Computed values

Within r2SCAN, Se4 Sn3 Zn1 in #166 is found to have a calculated energy gap of 0.00 eV.
Within spin-polarised G0W0 from HSE06 (with r²SCAN+U's spin-orbit coupling added), monoclinic yttrium nickelate perovskite (start: HSE06) is found to have a HSE06+G0W0 band gap with spin-orbit coupling of 1.51 eV, a conduction band edge spin splitting (HSE06+G0W0 with SOC) of 0.85 eV and an onset of unoccupied d states measured from E$_C$ (G0W0+SOC, HSE06 starting point) of 0.00 eV.
Au2 Sr1 Zn2 in #139 was studied in r2SCAN, where its incompressibility equals 72 GPa.
Within r2SCAN, half-Heusler HfRhSb is found to have a Fröhlich polaron constant α of conduction electrons of 0.540, a polaron binding energy for electrons of 16 meV, an electron polaron effective mass of 1.6 m₀, a Fröhlich α (holes) of 0.328, a hole polaron stabilization energy of 9.5 meV and a h⁺ polaron eff. mass of 0.55 m₀.
Within HSE12s, a (10$\bar{1}$0)-oriented surface of In1 Ni2 Y1 in #194 (11.3 Å thin film) is found to have a calculated energy gap of 0.00 eV.
PbYCuS3 in Pnma was studied in r2SCAN, where its specific isochoric heat capacity c$_v$ at T = 298 K equals 0.308 kJ/(kg K).
Within r2SCAN, VCo2Pd in R-3m is found to have an on-site magnetic moment m_Co of 1.49 Bohr magnetons and an on-site magnetic moment m_Pd of 0.07 Bohr magnetons.
Bi1 F6 Sc3 in #63 was studied in r²SCAN+rVV10 (remark: the magnetic order is undecided), where its maximum local magnetic moment equals 0.19 Bohr magnetons, its saturation magnetisation μ_0M_s equals 0.00 T, its abs(P(E$_F$)) equals 0.00 % and its FM stabilisation energy against the most favourable competing order equals -0.3 meV per magnetic atom.
Within PBEsol, cinnabar-type cadmium(II) telluride (+0.5% strain applied along the [1$\bar{1}$00] axis) is found to have a softest optical mode frequency at q = 0 (negative if unstable) of 15.39 1/cm.
F7 Hf1 La1 in #4 was studied in r2SCAN (remark: without LO-TO splitting), where its highest-frequency Γ mode without LO–TO splitting equals 632 1/cm.
SrWO$_4$ (strontium tungsten oxide) in #15 was studied in HSE06 (remark: doubtful: the cell isn't fully relaxed), where its calculated largest eigenvalue gap in the neighborhood of the Fermi level equals 6.169 eV and its calculated highest occupied to lowest unoccupied eigenvalue gap equals 6.169 eV.
Within r2SCAN, Cu1 Ge2 Si1 Sr2 in #69 is found to have a bare Drude plasma energy of 1.78 eV, a minimum principal-axis bare plasma energy ħω_p,min of 1.32 eV, a lowest plasmon excitation energy of 13.06 eV, a solar absorptance at zero transmittance of 58 %, a T$_{vis}$ of a 10 nm film of 26 % and a hyperbolic bandwidth of 0.00 eV.
Mg2 Mn1 Nb2 O8 in #15 was studied in r²SCAN+U, where its average volume per atom equals 11.4 A^3/atom.
Al1 B2 In1 Sb4 in #160 was studied in PBEsol, where its average DOS within approximately ±0.2 eV of the Fermi level equals 0.203 states/eV per atom.
Al13 Mg7 in #164 was studied in r2SCAN, where its ε$_2$^inter(0.5 eV) equals 194, its ε$_2$^inter(0.75 eV) equals 152, its ε$_2$^inter(1 eV) equals 101, its ε$_2$^inter(1.25 eV) equals 69, its ε$_2$^inter(1.5 eV) equals 48 and its ε$_2$^inter(2 eV) equals 24.
Within r²SCAN with spin–orbit coupling, Mg1 O8 V4 in #6 is found to have a spin magnetization of 0.51 T.
Within r2SCAN, La2 Ni3 P4 Rh1 in #115 is found to have a Rh 4d-band center vs. E$_F$ (occupied states) of -3.17 eV, a P 3p orbital occupancy per atom of 3.6 and a P 3p-band center vs. E$_F$ (occupied states) of -4.39 eV.
Within r2SCAN, anti-bixbyite trimagnesium dinitride (at a temperature of 300 K) is found to have a lattice heat conductivity of 14 W/(m K), an isotopically pure lattice thermal conductivity of 15 W/(m K), a phonon thermal conductivity κ$_{ph}$ in grains of size 100 nm of 8.3 W/(m K), a lattice component of thermal diffusivity of 5.8 mm²/s, an isochoric volumetric heat capacity of 2.51 MJ/(m³ K) and an anharmonic phonon linewidth as a percentage of phonon frequency (weighted by heat capacity) of 1.1.
Within r²SCAN+rVV10, melt-quenched amorphous Si$_{28.4}$La$_8$O$_{53.5}$N$_{10.2}$ (remark: a learned potential made the glass) is found to have a dens. of 3.513 g/cc, an E of 86.812 GPa, a mean number of nearest neighbours around a cation of 4.588, a mean bond length of 1.928 angstrom and an energy of formation ΔE$_f$ of -2.817 eV/atom.
Within r2SCAN, Cu3AsS4 in P-43m is found to have an E$_{form}$ of -0.29 eV/atom. Experimentally, Cu3AsS4 (phase not stated) has a formation enthalpy of -172.2 kJ/mol, or -0.2231 eV/atom (298 K, EMF).
As1 Hf1 Y1 in #129 was studied in r2SCAN, where its average DOS within approximately ±0.2 eV of the Fermi level equals 0.717 states/eV per atom, its ħω_p (directional average) equals 3.498 eV, its ab-plane unscreened plasma frequency equals 4.010 eV, its ħω_p,c equals 2.132 eV, its direction-averaged ρλ equals 15.75 10⁻¹⁶ Ω m² and its bulk resistivity × MFP, basal plane equals 12.08 10⁻¹⁶ Ω m².
Within r²SCAN+U, B1 Bi1 Ni2 O10 P2 in #11 is found to have a B 2p orbital occupancy per atom of 1.0, a centroid of the occupied B 2p PDOS (E$_{VBM}$ = 0) of -6.13 eV, a P 3p orbital occupancy per atom of 1.1, a centroid of the occupied P 3p PDOS (E$_{VBM}$ = 0) of -5.61 eV, an O 2p orbital occupancy per atom of 5.1 and a centroid of the occupied O 2p PDOS (E$_{VBM}$ = 0) of -3.24 eV.
Within r2SCAN, Ni2 Pd3 in #139 (remark: the magnetic order is undecided) is found to have a total magnetic moment per atom of 0.44 μB/atom.
Ba2IrF8 in C2/m was studied in HSE06, where its electronic part of the relative permittivity (ε$_{el}$) equals 2.27, its n equals 1.51, its double refraction equals 0.060, its normal-incidence reflectance below the band gap equals 0.041 and its electronic polarisability equals 14.2 Å³ per formula unit.
Within r²SCAN, harmonic, B1 Ca1 N1 Ni1 in #129 is found to have a highest frequency in the r²SCAN phonon dispersion of 1281 1/cm, a softest cell-doubling zone-boundary phonon in r2SCAN (imaginary frequencies given as negative) of 72 1/cm, an upper-to-lower edge frequency ratio of the lowest phonon band gap (r2SCAN, 1 if no gap) of 1.22 and a r2SCAN harmonic volumetric specific heat at 298 K of 2.729 MJ/(m³·K).
C$_{16}$H$_{16}$CdO$_{10}$S in #5 was studied in r²SCAN+rVV10, where its m$_e$*[010] equals 7.0 m₀, its m$_e$* (15° from c*) equals 16 m₀ and its electron effective mass m$_e$* at 15° from a equals 26 m₀.
Within r²SCAN with spin–orbit coupling, p-type transport in molybdomenite (lead(II) selenite) is found to have a (PF/τ)_max (300 K) of 8.3 ×10¹⁰ W/(m K² s), a (PF/τ)_max (600 K) of 20 ×10¹⁰ W/(m K² s) and a (PF/τ)_max (900 K) of 31 ×10¹⁰ W/(m K² s).
Within r²SCAN+rVV10, C$_{14}$H$_{24}$FeKN$_8$ in #87 is found to have an EFG V$_{zz}$ (K) of -1.67 ×10²¹ V/m², a η$_Q$(K) of 0.18, an unsigned quadrupole coupling constant (QCC) of K of 2.43 MHz, a highest zero-field quadrupole resonance frequency of the K nuclei of 1.22 MHz, an EFG V$_{zz}$ (Fe) of -12.6 ×10²¹ V/m² and a η$_Q$(Fe) of 0.20.
Within r²SCANh, Cu2InAlS4 in I-4 is found to have an electronic part of the relative permittivity (ε$_{el}$) of 6.21, a lowest zone-centre optical mode frequency of 75 1/cm and a frequency of the highest optical mode at the Γ point (LO–TO splitting included) of 459 1/cm.
Within r2SCAN, YRh2Sb in P21/m is found to have a DOS at E$_F$ with SOC of 0.46 per eV per atom.
HfTiSi in P4/nmm was studied in r2SCAN, where its DOS at E$_F$ with SOC equals 0.46 per eV per atom and its spin-orbit-corrected cohesive energy E$_{coh}$ equals 5.89 eV/atom.
Within r²SCAN+rVV10 with HSE06 band edges, orthorhombic NbB(001) on top of trigonal GaPO$_4$(0001) (remark: this method failed a lab check: a barrier's change between two metals on one substrate) is found to have an electron Schottky barrier of 2.00 eV and a hole Schottky barrier of 4.71 eV.